r2SCAN gives Nb1 Ni1 Si1 in Pnma a calculated density of 7.43 g cm⁻³, a cohesive energy (E_coh) of 6.01 eV/atom and a N(EF) of 0.61 per eV per atom.

PBEsol predicts that Au4 Pm1 Zn2 in I4/mmm has a calculated density of 14.01 g cm⁻³ and a N(EF) of 0.44 per eV per atom.

PBEsol predicts that ilmenite-type zinc metatitanate in R-3 (remark: doubtful) has an electron effective mass of 3.26 m0.

PBE gives a (001)-oriented CrB-type zirconium monosilicide surface (13.2 Å thick film) an E_vac − EF of 3.6 eV.